DFT results

V₃WMo [No. 12] by r²SCAN -> reflectance (450 nm) 56 %, reflectance (550 nm) 58 %, reflectance (633 nm) 59 %, reflectance (650 nm) 60 %
La₂MgSnN [No. 123] by r²SCAN -> reflectance (450 nm) 46 %, reflectance (550 nm) 42 %, reflectance (633 nm) 46 %, reflectance (650 nm) 48 %
LaCu₂Au₄ [No. 139] by r²SCAN -> reflectance (450 nm) 51 %, reflectance (550 nm) 56 %, reflectance (633 nm) 63 %, reflectance (650 nm) 64 %
Sc₃NbSn₂C₂ [No. 156] by r²SCAN -> reflectance (450 nm) 49 %, reflectance (550 nm) 51 %, reflectance (633 nm) 55 %, reflectance (650 nm) 54 %
Fe₃Sn [No. 221] by r²SCAN -> reflectance (450 nm) 48 %, reflectance (550 nm) 63 %, reflectance (633 nm) 66 %, reflectance (650 nm) 66 %
LaMgSi [No. 62] by r²SCAN -> reflectance (450 nm) 51 %, reflectance (550 nm) 48 %, reflectance (633 nm) 51 %, reflectance (650 nm) 51 %
ThNi2Ge2 [I4/mmm] by r²SCAN -> reflectance (450 nm) 40 %, reflectance (550 nm) 46 %, reflectance (633 nm) 47 %, reflectance (650 nm) 47 %
TaIrGa [P-6m2] by r²SCAN -> reflectance (450 nm) 59 %, reflectance (550 nm) 48 %, reflectance (633 nm) 43 %, reflectance (650 nm) 43 %
PdSnSe2 [Pmn21] by r²SCAN -> reflectance (450 nm) 52 %, reflectance (550 nm) 48 %, reflectance (633 nm) 49 %, reflectance (650 nm) 49 %
Sc₄IrAl₁₂ [No. 229] by r²SCAN -> reflectance (450 nm) 57 %, reflectance (550 nm) 60 %, reflectance (633 nm) 57 %, reflectance (650 nm) 57 %
SrCaNi4Ge2 [P-6m2] by r²SCAN -> reflectance (450 nm) 48 %, reflectance (550 nm) 42 %, reflectance (633 nm) 50 %, reflectance (650 nm) 52 %
LaCu₃ [No. 59] by r²SCAN -> reflectance (450 nm) 49 %, reflectance (550 nm) 54 %, reflectance (633 nm) 66 %, reflectance (650 nm) 68 %
Ti6In2CO [Fm-3m] by r²SCAN -> reflectance (450 nm) 55 %, reflectance (550 nm) 53 %, reflectance (633 nm) 50 %, reflectance (650 nm) 48 %
CaY₃Pt₈ [No. 156] by r²SCAN -> reflectance (450 nm) 53 %, reflectance (550 nm) 52 %, reflectance (633 nm) 55 %, reflectance (650 nm) 56 %
ScIr₂Ga [No. 225] by r²SCAN -> reflectance (450 nm) 37 %, reflectance (550 nm) 59 %, reflectance (633 nm) 57 %, reflectance (650 nm) 57 %
Ba2Mg4ZnIn3 [P-4m2] by r²SCAN -> reflectance (450 nm) 52 %, reflectance (550 nm) 48 %, reflectance (633 nm) 48 %, reflectance (650 nm) 48 %